First-principles data

We ran r2SCAN+rVV10 on Tl$_2$GeOS$_2$ (space group P-1) and found that its hole mass (at 3° from the normal to the bc plane) is 0.77 m_e, its hole mass (at 5° from [011]) is 1.2 m_e and its hole mass (along [01−1]) is 1.9 m_e.

We ran r2SCAN+rVV10 on Er$_2$NdTl$_3$S$_6$ (space group C2/m) and found that its hole mass (normal to the ab plane) is 0.20 m_e, its hole mass (along a) is 0.58 m_e and its hole mass (along b) is 0.58 m_e.

When Sn at the Al position (SnAl) (site 7 of 8) in Al$_8$PAs$_3$Sb$_4$ (space group Pm) (substitution level 1/16) is calculated with optB86b-vdW (remark: doubtful: it includes the strain energy of another functional's geometry), the substitution energy is 1.2 eV.

When Sn$_2$Te$_3$(0001) surface (space group R-3m) is calculated with r2SCAN+rVV10, the work function is 4.9 eV.

We ran r2SCAN meta-GGA on Ca5In2 (space group Ibam) and found that its bulk modulus is 28 GPa.

We ran r2SCAN meta-GGA on Ru$_2$SrGe$_2$ (space group Fddd) and found that its wavelength (dip in reflectance) is 670 nm and its reflectance (dip in reflectance) is 41 %.

When Cu$_2$CaK$_2$Br$_6$ (space group C2/m) is calculated with r2SCAN+rVV10, the energy above hull is 68 meV/atom, the cohesive energy is 3.35 eV/atom and the density is 3.60 g/cm³.

When AuPdCaBa (space group R3m) is calculated with r2SCAN meta-GGA, the plasma frequency is 3.46 eV, the rms Fermi velocity is 5.54 ×10⁵ m/s, the resistivity times mean free path is 23.5 ×10⁻¹⁶ Ω m², the lowest plasma frequency is 3.39 eV, the highest plasma frequency is 3.49 eV and the resistivity times mean free path along best axis is 23.2 ×10⁻¹⁶ Ω m².

We ran r2SCAN meta-GGA on Ir$_3$RuLa$_2$As$_4$ (space group P-4m2) and found that its quadrupole coupling size (Ru) is 62.6 MHz and its highest NQR line (Ru) is 18.8 MHz.

We ran DFT (PBEsol) on AgAuPtY (space group I-4m2) (ε = +1% along [001], all other strain components zero) and found that its density of states within about 0.2 eV of the Fermi level is 0.341 states/eV per atom, its mean Fermi velocity is 5.972 10⁵ m/s, its energy relative to the unstrained cell is 1.113 meV/atom and its uniaxial stress, positive in tension is 2.046 GPa.

We ran DFT-LDA on La4In5Te13 (space group Pbam) and found that its density of states within about 0.4 eV of the Fermi level is 0.222 states/eV per atom.

We ran r2SCAN meta-GGA on Zn$_5$Zr$_6$Hf (space group Immm) and found that its plasma frequency is 2.45 eV, its rms Fermi velocity is 2.46 ×10⁵ m/s, its resistivity times mean free path is 21.9 ×10⁻¹⁶ Ω m², its lowest plasma frequency is 2.31 eV, its highest plasma frequency is 2.65 eV and its resistivity times mean free path along best axis is 19.6 ×10⁻¹⁶ Ω m².

When U$_2$La$_2$O$_7$ (space group Fd-3m) is calculated with r2SCAN+U, the electron effective mass is 0.68 m_e.

We ran r2SCAN meta-GGA on Ni$_2$CoSc$_4$ (space group R-3m) and found that its log moment slope with log volume is 3.43 and its hydrostatic bulk modulus is 88.5 GPa.

We ran r2SCAN meta-GGA on gadolinium zirconate (space group C2/m) and found that its quadrupole coupling size (Zr) is 14.6 MHz and its highest NQR line (Zr) is 3.89 MHz.

When Sc2PtZn16 (space group R3m) is calculated with r2SCAN meta-GGA, the calculated band gap with spin-orbit coupling is 0.00 eV.

When Mo at the Ga position (MoGa) (4-fold site) in alpha-Ga$_4$GeO$_8$ (doped with 8.33% molybdenum) is calculated with r2SCAN+rVV10, the calculated widest gap near the Fermi level is 2.741 eV and the calculated gap between filled and empty levels is 0.023 eV.

We ran r2SCAN meta-GGA on IrTi$_3$N (space group Pm-3m) and found that its interband ε2 (3 eV) is 21 and its interband ε2 (5 eV) is 10.

When TaCoBaO$_5$ (space group C2/c) is calculated with r2SCAN+U, the formation energy is -2.6 eV/atom.

When Rh2Si on Si(001), with segregated S is calculated with r2SCAN with HSE06 band edges (remark: this method failed its lab check), the electron barrier is 0.46 eV and the hole barrier is 0.66 eV.

We ran HSE06+D3(BJ) on C$_{20}$H$_{10}$N$_4$S$_2$ (space group P-1) and found that its calculated band gap is 1.1 eV.

When Zr$_3$Y$_4$O$_{12}$ (space group P-1) is calculated with r2SCAN meta-GGA, the electrons per atom (filled shells, Y 4d) is 1.2, the band centre from the valence band top (filled shells, Y 4d) is -2.32 eV, the electrons per atom (filled shells, Zr 4d) is 1.7, the band centre from the valence band top (filled shells, Zr 4d) is -2.76 eV, the electrons per atom (filled shells, O 2p) is 4.9 and the band centre from the valence band top (filled shells, O 2p) is -1.72 eV.

When Fe$_3$YBa$_2$O$_8$ (space group P4/mmm) (at T = 300 K) is calculated with r2SCAN+U, the lattice thermal conductivity is 4.5 W/(m K), the isotopically pure lattice thermal conductivity is 4.5 W/(m K), the lattice thermal conductivity in 100 nm grains is 3.3 W/(m K), the lattice thermal diffusivity is 1.7 mm²/s, the isochoric heat capacity is 2.62 MJ/(m³ K) and the heat capacity weighted anharmonic linewidth percent of frequency is 3.3.

We ran PET-OMat-S (machine-learned potential) on a neutral Ni-site vacancy (VNi) (site 2 of 3) in Al$_6$Ni$_5$Pt (space group Cmmm) (pure-element reservoirs, 36-atom supercell) and found that its formation energy is 1.1 eV.

When NaCuMnSe2 (space group P3m1) is calculated with r2SCAN meta-GGA, the energy above hull is 12 meV/atom, the cohesive energy is 3.50 eV/atom and the density is 4.79 g/cm³.

We ran PBEsol+DMFT on CuGeF$_4$ (space group C2/c) (at a pressure of 3 GPa) and found that its largest lasting moment of a d shell in the paramagnet is 0.970 μB and its largest instantaneous moment of a d shell is 0.989 μB.

When NbHfSe$_4$ (space group C2/m) is calculated with r2SCAN+rVV10, the elastic constant (C11) is 48.3 GPa, the elastic constant (C12) is 9.9 GPa, the elastic constant (C13) is 28.1 GPa, the elastic constant (C22) is 137 GPa, the elastic constant (C23) is 26.1 GPa and the elastic constant (C33) is 92.5 GPa.

When Mg at the Al position (MgAl) in Al$_3$BC$_3$ (space group P6$_3$cm) (Wyckoff 6c, x = 0.35, y = 0, z = 0.89, in the chemical potential limit that most favors the defect) is calculated with r2SCAN with HSE06 band edges (remark: further charges may be stable), the formation energy with Fermi level in mid gap is 1.03 eV.

We ran r2SCAN meta-GGA on Ag$_2$PtBa$_4$ (space group C2/m) and found that its nearest neighbours (Ag–Ag) is 2.87 Å and its nearest neighbours (Ba–Pt) is 3.13 Å.

When InSbTe$_3$ (space group R3m) is calculated with r2SCAN+rVV10 shifted to the HSE06 gap, the refractive index at long wavelengths is 4.97, the electronic permittivity is 24.7, the refractive index at 589 nm is 4.47, the birefringence at long wavelengths is 0.145, the birefringence at 589 nm is 0.293 and the onset of direct absorption at 1 per μm is 0.98 eV.

We ran r2SCAN meta-GGA on ScNiGa2 on ZnO(10-10) and found that its interface energy is -1.88 J/m².

When Co4ZnGa11 (space group P2/m) is calculated with r2SCAN meta-GGA, the volume is 15 Å³/atom.